crystal, symmetry, theory, result
MnSb2Se5, P21/m, r2SCAN+rVV10, volume of the conventional unit cell 420.6 Å³; number of atoms in the cell 16
copper rhodium iodide CuRhI6, "C2/m, no. 12", rev-vdW-DF2, unit cell volume 505.9 Å³; number of formula units Z 2
Al3NAs2, "Imm2, no. 44", revPBE, unit cell volume (12 atoms) 224.1 Å³
stibnite-type BiSbSe3, -, r2SCAN+rVV10, unit cell volume (20 atoms) 560.2 Å³
Au4AgPdSn6 intermetallic, "P3m1, no. 156", PET-OMat-S (machine-learned potential), volume of the conventional unit cell (Z = 1) 280.5 Å³
PtAgCu2 intermetallic, "R3m, no. 160", DFT (PBEsol), cell volume V (hexagonal axes) 164.9 Å³; number of formula units Z 3; volume per atom 13.74 Å³
Sc2RhSn intermetallic, "P4/mmm, no. 123", DFT (PBEsol), unit cell volume 76.41 Å³; number of formula units Z 1; volume per atom 19.10 Å³
PbSn2Te3, P-3m1, N12, unit-cell volume 194.3 Å³; number of formula units Z 1; volume per atom 32.38 Å³
Pd3Cu, Pm-3m, EAM (force field), unit cell volume 56.44 Å³; number of atoms in the cell 4
potassium lithium beryllium phosphide KLi2Be3P3, "P2_1/m, no. 11", r2SCAN meta-GGA, volume of the conventional unit cell 315.5 Å³; number of atoms in the cell 18
ordered GeS0.2Te0.8, "C2/m, no. 12", SevenNet-l3i5 (machine-learned potential), unit cell volume 512.7 Å³; number of atoms in the cell 20; volume per atom 25.63 Å³
gallium aluminum nitride Ga2AlN3, "Imm2, no. 44", DFT (PBEsol), conventional cell volume (12 atoms) 132.8 Å³; volume per atom 11.07 Å³
Cu12Sb4S13, "I-43m, no. 217", r2SCAN+D3, unit cell volume 1070 Å³; number of formula units Z 2; volume per atom 18.45 Å³
calcium gold oxide CaAu2O4, "I4_1/a, no. 88", revPBE, cell volume 387.3 Å³; number of formula units Z 4; volume per atom 13.83 Å³
HfTaPt10 intermetallic, "C2/m, no. 12", HSE12s, cell volume 372.8 Å³; number of formula units Z 2
potassium aluminum fluoride K2AlF6, "P-3m1, no. 164", DFT (PBEsol), cell volume (9 atoms) 124.5 Å³
Li2TiO3 (lithium metatitanate), "Cmmm, no. 65", r2SCAN meta-GGA, unit-cell volume 110.2 Å³; number of formula units Z 2
indium gallium telluride InGaTe3, "P2_1/c, no. 14", r2SCAN meta-GGA, volume of the conventional unit cell 695.5 Å³; number of atoms in the cell 20
chromium manganese oxide CrMnO4, "Cmmm, no. 65", SevenNet-0 (machine-learned potential), cell volume V (Z = 2) 118.9 Å³; volume per atom 9.911 Å³
SrTh2BiSb2, P-3m1, r2SCAN+rVV10, volume of the conventional unit cell (6 atoms) 206.4 Å³; volume per atom 34.40 Å³
magnesium nickel carbide MgNi2C, "P4/mmm, no. 123", r2SCAN meta-GGA, conventional cell volume (4 atoms) 52.48 Å³
Rb2S3 (rubidium trisulfide), "Cmc2_1, no. 36", DFT (PBE), volume of the unit cell (Z = 4) 642.4 Å³
titanium ruthenium germanide Ti8Ru13Ge7, "P1, no. 1", r2SCAN meta-GGA, unit cell volume (56 atoms) 778.4 Å³
WAg2Cu intermetallic, "P4/mmm, no. 123", r2SCAN meta-GGA, cell volume (Z = 1) 61.06 Å³; volume per atom 15.27 Å³
SrAgIn3, Cmcm, r2SCAN meta-GGA, unit-cell volume 534.4 Å³; number of atoms in the cell 20; volume per atom 26.72 Å³
PBrCl8, Cm, r2SCAN+D4, volume of the unit cell 566.0 Å³; number of formula units Z 2
scandium indium yttrium nitride Sc2In2YN5, "R3m, no. 160", vdW-DF-cx, "volume of the unit cell (hexagonal axes, Z = 3) 376.5 Å³; volume per atom 12.55 Å³"
Sb3TeSe, P2/m, SG4, volume of the unit cell 280.3 Å³; number of atoms in the cell 10
ordered Si0.125Ge0.875, "R3, no. 146", Tersoff (force field), cell volume V (hexagonal axes) 494.9 Å³; number of atoms in the cell 24; volume per atom 20.62 Å³
Rb3Ti3O(PO4)3(P2O7), "Pca2_1, no. 29", r2SCAN meta-GGA, unit cell volume (124 atoms) 1720 Å³; volume per atom 13.87 Å³
ZnGeN2 (zinc germanium nitride), "R3m, no. 160", DFT (PBE), cell volume (hexagonal axes) 143.8 Å³; number of atoms in the cell 12; volume per atom 11.98 Å³
neodymium telluride Nd2Te5, "Cmcm, no. 63", r2SCAN+rVV10, unit cell volume (28 atoms) 871.9 Å³